formula, symmetry, method, unit cell volume [Å³], number of formula units Z, volume per atom [Å³]
Pb4TiO6, Cc, r²SCAN, 836.9, 4, 19.02